First-principles data

With r2SCAN+rVV10, we obtain for Pb2ZrTiO6(110) [perovskite (100)] on top of CaZrO3(010) a work of separation of 2.87 J/m², a shortest distance across of 1.92 Å and an interface dipole of 1.15 eV.
Calculations on PaN(110) on top of LaLuO3(001) with r2SCAN+rVV10 (remark: this method failed a lab check: work of separation) yield a work of separation of 1.90 J/m².